Calculated properties

When ZrCeF7 in P2_1, monoclinic is calculated with r²SCAN+rVV10 (remark: the magnetic order is undecided), the magnetic moment is 0.11 μB/atom.
When Ni5Sb2 in C2/m, monoclinic is calculated with r²SCAN, the states at the Fermi level per eV per atom of its element (Ni 3d) is 0.78, the states at the Fermi level per eV per atom of its element (Sb 5s) is 0.071 and the states at the Fermi level per eV per atom of its element (Sb 5p) is 0.38.